Computed values

Compound  Symmetry  Method  Maximum acousto-optic figure of merit M2 for longitudinal waves [10⁻¹⁵ s³/kg]  Maximum n⁷p²/(ρv) for Brillouin scattering [10⁻⁹ m² s/kg]  Pressure coefficient of the mean refractive index [10⁻³ per GPa]  Maximum stress-optic coefficient [per TPa]
ZnIn2SnO6  R3  r2SCAN+rVV10  2.75  84.5  -3.31  4.30
Ca2Mg2CuAs3  P63/mmc  r2SCAN+rVV10  17.63  49.0  -3.43  20.98